SrRh2Si2 (Fddd) by r2SCAN -> reflectivity for light of wavelength 450 nm 37 %, reflectivity for light of wavelength 550 nm 39 %, reflectivity for light of wavelength 633 nm 41 %, reflectivity for light of wavelength 650 nm 44 %
Ca2RhAg (Fm-3m) by r2SCAN -> reflectivity for light of wavelength 450 nm 62 %, reflectivity for light of wavelength 550 nm 68 %, reflectivity for light of wavelength 633 nm 64 %, reflectivity for light of wavelength 650 nm 63 %